First-principles data

Within DFT-r2SCAN, Cs2 F4 Mo1 O2 (#36) is found to have an energy above the convex hull of 0.0 meV per atom, an atomization energy per atom of 4.61 eV/atom and a density ρ of 4.56 g/cm³.
Cu1 K1 Se3 Zr1 (#63) was studied in DFT-r2SCAN, where its energy above the convex hull equals 0.0 meV per atom, its atomization energy per atom equals 4.33 eV/atom and its density ρ equals 4.90 g/cm³.
Na2YPuO4 (P2/m) was studied in DFT-r2SCAN, where its energy above the convex hull equals 19 meV per atom, its atomization energy per atom equals 5.48 eV/atom, its density ρ equals 6.39 g/cm³ and its E_form (SOC) equals -2.861 eV/atom.
Within r2SCAN+rVV10, Au1 I4 Li1 (#14) is found to have an energy above the convex hull of 0.0 meV per atom, an atomization energy per atom of 2.38 eV/atom, a density ρ of 5.93 g/cm³ and an E_form (SOC) of -0.494 eV/atom.